Calculations on NbS2Br2 (space group P-1) with r2SCAN+rVV10 yield a layer thickness between outermost nuclei of 4.06 Å, a layer strain when freed of 0.0 %, a layer spacing in the crystal of 6.52 Å and a shortest contact between layers of 3.60 Å.
With r2SCAN+rVV10, we obtain for GeS2 (space group P42/nmc) a layer thickness between outermost nuclei of 2.82 Å, a layer strain when freed of -0.3 %, a layer spacing in the crystal of 5.50 Å and a shortest contact between layers of 3.64 Å.
Calculations on PdZrTe$_2$ (space group P3m1) with r2SCAN+rVV10 yield a layer thickness between outermost nuclei of 3.80 Å, a layer strain when freed of 0.0 %, a layer spacing in the crystal of 7.01 Å and a shortest contact between layers of 4.06 Å.